Task: estimate the DFT-r2SCAN result for CdGeS2 [P4/mmm] (in the MgGeS2 lattice).
Answer: elastic constant C33 220.9 GPa, elastic constant C44 32.53 GPa, polycrystalline Poisson's ratio ν (Hill average) 0.297, longitudinal sound velocity v_l (polycrystalline) 5.488 km/s, transverse acoustic velocity v_T in polycrystalline form 2.949 km/s and Debye temperature from elastic constants 370.2 K

Task: estimate the DFT-PBEsol result for C2GaTi3 MAX phase.
Answer: elastic constant C33 313.4 GPa, elastic constant C44 128.1 GPa, polycrystalline Poisson's ratio ν (Hill average) 0.191, longitudinal sound velocity v_l (polycrystalline) 8.113 km/s, transverse acoustic velocity v_T in polycrystalline form 5.016 km/s and Debye temperature from elastic constants 715.0 K

Q: What does DFT (LDA) give for Cl3NaZn [R-3]?
A: The elastic constant C33 is 50.18 GPa, the elastic constant C44 is 12.95 GPa, the polycrystalline Poisson's ratio ν (Hill average) is 0.357, the longitudinal sound velocity v_l (polycrystalline) is 4.321 km/s, the transverse acoustic velocity v_T in polycrystalline form is 2.038 km/s and the Debye temperature from elastic constants is 248.7 K.

Q: What does DFT-PBEsol give for C2Nb4SZn [P-6m2]?
A: The elastic constant C33 is 255.4 GPa, the elastic constant C44 is 121.4 GPa, the polycrystalline Poisson's ratio ν (Hill average) is 0.256, the longitudinal sound velocity v_l (polycrystalline) is 6.672 km/s, the transverse acoustic velocity v_T in polycrystalline form is 3.819 km/s and the Debye temperature from elastic constants is 526.9 K.

Task: estimate the DFT-PBEsol result for Pt3Ru3W2 [P-6m2].
Answer: elastic constant C33 629.3 GPa, elastic constant C44 158.6 GPa, polycrystalline Poisson's ratio ν (Hill average) 0.295, longitudinal sound velocity v_l (polycrystalline) 5.483 km/s, transverse acoustic velocity v_T in polycrystalline form 2.958 km/s and Debye temperature from elastic constants 404.3 K

Task: estimate the DFT-PBEsol result for HfCr3Al2C2 [P3m1].
Answer: elastic constant C33 318.1 GPa, elastic constant C44 139.3 GPa, polycrystalline Poisson's ratio ν (Hill average) 0.214, longitudinal sound velocity v_l (polycrystalline) 6.997 km/s, transverse acoustic velocity v_T in polycrystalline form 4.221 km/s and Debye temperature from elastic constants 605.8 K

Q: What does DFT-PBEsol give for Lu4AuCu2Ga [R-3m] (on the lattice of Sc4AuCu2Ga)?
A: The elastic constant C33 is 238.0 GPa, the elastic constant C44 is 43.12 GPa, the polycrystalline Poisson's ratio ν (Hill average) is 0.349, the longitudinal sound velocity v_l (polycrystalline) is 4.012 km/s, the transverse acoustic velocity v_T in polycrystalline form is 1.932 km/s and the Debye temperature from elastic constants is 248.5 K.

Q: What does rVV10 give for Ni5GaSe2 [I4/mmm]?
A: The elastic constant C33 is 62.61 GPa, the elastic constant C44 is 19.15 GPa and the polycrystalline Poisson's ratio ν (Hill average) is 0.271.

Task: estimate the PBE0 result for CInZr2 MAX phase.
Answer: elastic constant C33 242 GPa, elastic constant C44 81.3 GPa and elastic constant C66 102 GPa

Q: What does DFT-PBEsol give for chalcopyrite lithium gallium telluride?
A: The elastic constant C33 is 41.47 GPa, the elastic constant C44 is 18.40 GPa, the polycrystalline Poisson's ratio ν (Hill average) is 0.316, the longitudinal sound velocity v_l (polycrystalline) is 3.132 km/s, the transverse acoustic velocity v_T in polycrystalline form is 1.626 km/s and the Debye temperature from elastic constants is 175.6 K.

Task: estimate the DFT (LDA) result for Al2S2Se [I41md].
Answer: elastic constant C33 51.50 GPa, elastic constant C44 22.51 GPa, polycrystalline Poisson's ratio ν (Hill average) 0.230, longitudinal sound velocity v_l (polycrystalline) 4.538 km/s, transverse acoustic velocity v_T in polycrystalline form 2.688 km/s and Debye temperature from elastic constants 311.1 K

Q: What does B3LYP give for rhodium metal [Fm-3m]?
A: The elastic constant C33 is 401 GPa, the elastic constant C44 is 159 GPa and the elastic constant C66 is 159 GPa.
Measurements on it find a C44 of 184 GPa (fcc, 300 K).

Task: estimate the DFT-PBEsol result for C2N2TaTi3 [P-6m2].
Answer: elastic constant C33 611.9 GPa, elastic constant C44 102.9 GPa, polycrystalline Poisson's ratio ν (Hill average) 0.271, longitudinal sound velocity v_l (polycrystalline) 7.951 km/s, transverse acoustic velocity v_T in polycrystalline form 4.457 km/s and Debye temperature from elastic constants 687.2 K

Q: What does DFT (LDA) give for CaO8P2Zr [P-3m1]?
A: The elastic constant C33 is 137.0 GPa, the elastic constant C44 is 55.04 GPa, the polycrystalline Poisson's ratio ν (Hill average) is 0.290, the longitudinal sound velocity v_l (polycrystalline) is 6.829 km/s, the transverse acoustic velocity v_T in polycrystalline form is 3.712 km/s and the Debye temperature from elastic constants is 529.3 K.

Task: estimate the DFT (LDA) result for AlB2-type hafnium diboride.
Answer: elastic constant C33 489 GPa, elastic constant C44 288 GPa and elastic constant C66 287 GPa

Q: What does vdW-DF-cx give for cyanospinel potassium tetracyanocadmate?
A: The elastic constant C33 is 19.9 GPa, the elastic constant C44 is 2.5 GPa and the elastic constant C66 is 2.5 GPa.

Task: estimate the rVV10 result for gamma-titanium aluminide.
Answer: elastic constant C33 171 GPa, elastic constant C44 116 GPa and elastic constant C66 40.9 GPa

Q: What does WC give for CaBi2O6 [P-31m]?
A: The elastic constant C33 is 78.70 GPa, the elastic constant C44 is 39.83 GPa, the polycrystalline Poisson's ratio ν (Hill average) is 0.293, the longitudinal sound velocity v_l (polycrystalline) is 4.413 km/s, the transverse acoustic velocity v_T in polycrystalline form is 2.389 km/s and the Debye temperature from elastic constants is 321.7 K.

Q: What does r²SCAN0 give for zinc blende indium phosphide?
A: The elastic constant C33 is 108 GPa, the elastic constant C44 is 50.4 GPa and the elastic constant C66 is 50.4 GPa.
Experimentally, InP (F-43m) has a C44 of 46 GPa (single crystal, 298 K).

Task: estimate the DFT-PBEsol result for Al4PdSi [P4/mmm].
Answer: elastic constant C33 112.8 GPa, elastic constant C44 60.94 GPa, polycrystalline Poisson's ratio ν (Hill average) 0.381, longitudinal sound velocity v_l (polycrystalline) 5.842 km/s, transverse acoustic velocity v_T in polycrystalline form 2.559 km/s and Debye temperature from elastic constants 332.4 K